r²SCAN+rVV10 predicts that CuIn5Se8 (F-43m) has a root-mean-square displacement of Cu along one axis at 298 K of 0.138 Å, a root-mean-square displacement of In along one axis at 298 K of 0.122 Å and a root-mean-square displacement of Se along one axis at 298 K of 0.108 Å.
r2SCAN gives BaCuSF (P4/nmm) a root-mean-square displacement of Ba along one axis at 298 K of 0.092 Å, a root-mean-square displacement of Cu along one axis at 298 K of 0.157 Å, a root-mean-square displacement of S along one axis at 298 K of 0.103 Å and a root-mean-square displacement of F along one axis at 298 K of 0.107 Å.
r²SCAN+U predicts that Cr<sub>2</sub>O(PO<sub>4</sub>) (No. 15) has a root-mean-square displacement of Cr along one axis at 298 K of 0.068 Å, a root-mean-square displacement of P along one axis at 298 K of 0.058 Å and a root-mean-square displacement of O along one axis at 298 K of 0.087 Å.
r2SCAN predicts that Na2PdSe2 (Cmc21) has a root-mean-square displacement of Na along one axis at 298 K of 0.156 Å, a root-mean-square displacement of Pd along one axis at 298 K of 0.102 Å and a root-mean-square displacement of Se along one axis at 298 K of 0.113 Å.
r²SCAN+rVV10 gives CsOsH<sub>2</sub>Br<sub>8</sub> (No. 2) a root-mean-square displacement of Cs along one axis at 298 K of 0.184 Å, a root-mean-square displacement of Os along one axis at 298 K of 0.140 Å, a root-mean-square displacement of H along one axis at 298 K of 0.235 Å and a root-mean-square displacement of Br along one axis at 298 K of 0.177 Å.
r2SCAN gives ilmenite-type ZnSiO3 (R-3) a root-mean-square displacement of Zn along one axis at 298 K of 0.073 Å, a root-mean-square displacement of Si along one axis at 298 K of 0.057 Å and a root-mean-square displacement of O along one axis at 298 K of 0.065 Å.
r2SCAN predicts that Co<sub>3</sub>Ni (No. 194) has a root-mean-square displacement of Co along one axis at 298 K of 0.061 Å and a root-mean-square displacement of Ni along one axis at 298 K of 0.063 Å.
r2SCAN predicts that LaNiSb (No. 216) has a root-mean-square displacement of La along one axis at 298 K of 0.081 Å, a root-mean-square displacement of Ni along one axis at 298 K of 0.129 Å and a root-mean-square displacement of Sb along one axis at 298 K of 0.084 Å.
r2SCAN gives Gd3WO6(BO3) (P63) a root-mean-square displacement of Gd along one axis at 298 K of 0.068 Å, a root-mean-square displacement of W along one axis at 298 K of 0.058 Å, a root-mean-square displacement of B along one axis at 298 K of 0.072 Å and a root-mean-square displacement of O along one axis at 298 K of 0.085 Å.